Calculations on a (02$\bar{2}$1)-oriented surface of rhombohedral Al$_{2}$Ni$_{3}$Mg$_{3}$ (space group R$\bar{3}$m, No. 166) (spin-paired calculation) with r²SCAN yield a surface energy of 1.46 J/m2. Calculations on La4BiTe2Se (space group P2/m) with r2SCAN+rVV10 (remark: metallic, and in good metals electrons carry most of the heat) yield a bulk over shear modulus of 1.96, a longitudinal sound speed of 3.86 km/s, a transverse sound speed of 2.13 km/s, a mean sound speed of 2.37 km/s, a Debye temperature of 220 K and a minimum lattice thermal conductivity of 0.44 W/(m K).